Computed values

TiN (F-43m) by MS2 (remark: doubtful: it includes the strain energy of another functional's geometry) -> formation energy per atom -1.48 eV/atom [measured: TiN (NaCl type, Fm-3m): formation enthalpy = -336 kJ/mol (298 K)]
Li2NiN (P-3m1) by r²SCAN -> formation energy per atom -0.41 eV/atom
Nb3SI3Br3Cl (P3m1) by r²SCAN+rVV10 -> formation energy per atom -1.05 eV/atom
Co2Si3 (P-4c2) by r²SCAN -> formation energy per atom -0.17 eV/atom